At the r2SCAN level, interstitial O in Sr6Mn2Fe2O13 (space group Cmmm) shows an O–host binding energy for a single guest atom of 1.20 eV, a relaxation volume Ω$_{rel}$ of an interstitial oxygen atom of -4.7 Å3, a Δμ$_{tot}$ of the cell upon incorporation of a single O atom of 0.00 μB and a magnitude of ΔV on incorporation of one O atom of 4.7 Å3.